Q: What does PBEsol+DMFT give for V2MoO6 [P-31m, trigonal]?
A: The electronic specific heat coefficient is 81.288 mJ/(mol K²).

Task: estimate the PBEsol+DMFT result for TaNiP [P-6m2, hexagonal].
Answer: electronic specific heat coefficient 1.008 mJ/(mol K²)

Q: What does PBEsol+DMFT give for TaNbWMo [F-43m, cubic]?
A: The electronic specific heat coefficient is 5.452 mJ/(mol K²).

Q: What does PBEsol+DMFT give for V7Cu [I4/mmm, tetragonal]?
A: The electronic specific heat coefficient is 32.616 mJ/(mol K²).